First-principles data

With DFT-r2SCAN, we obtain for V12MoW in P-1 a cell volume of 191.0 Å³ and a number of atoms in the cell of 14.
With DFT-HSE06, we obtain for Rb$_2$LiVS$_4$ in Fddd a cell volume (Z = 8) of 1841 Å³ and a volume per atom of 28.77 Å³.